Crystal  Symmetry  Case  Functional  Largest local spin magnetic moment μ_spin [μ_B]  Energy relative to the unstrained structure [meV atom⁻¹]  Direction-averaged in-plane stress σip (positive for tension) [GPa]
Ni2CoGaO6  R3  under biaxial strain of +2% in the (0001) plane  DFT-PBEsol  1.106  8.257  7.561